DFT results

[r2SCAN+rVV10] MgHgSe2 (I-42d): slope of Eg versus pressure = 56.0 meV/GPa, theoretical band-gap deformation potential dE_g/d ln V = -2.89 eV, theoretical derivative of the smallest direct gap with respect to ln V = -2.89 eV, K = 51.6 GPa
[DFT (r2SCAN)] Mg₂NiIn₂ intermetallic (I4₁/amd): CIELAB lightness = 86, CIELAB a* = 0.00, yellowness (b*) = 0.00, CIELAB chroma C* = 1
[DFT (r2SCAN)] KP₂TeO₈ (P3̄): zz component of the K electric-field-gradient tensor in its principal axis system = 2.55 ×10²¹ V/m², (Vxx − Vyy)/Vzz at the K site = 0.00, modulus of the potassium nuclear quadrupole coupling e²Qq/h = 3.72 MHz, highest NQR transition frequency for K = 1.86 MHz, zz component of the P electric-field-gradient tensor in its principal axis system = -5.25 ×10²¹ V/m², (Vxx − Vyy)/Vzz at the P site = 0.00
[r2SCAN+U] Sr₅Mn₅O₁₃ (strontium manganese oxide) (P4/m): total magnetic moment per atom = 0.00 μ_B/atom